Calculated properties

With r2SCAN+rVV10, we obtain for V$_3$InSb$_5$ (P6/mmm) a plasma frequency of 2.69 eV, an rms band velocity at the Fermi level of 3.52 ×10⁵ m/s, a λ × ρ$_0$ of 25.6 ×10⁻¹⁶ Ω m², an ω$_p$,min of 1.86 eV, a maximum plasma frequency of 3.02 eV and a ρλ product along the best axis of 21.0 ×10⁻¹⁶ Ω m².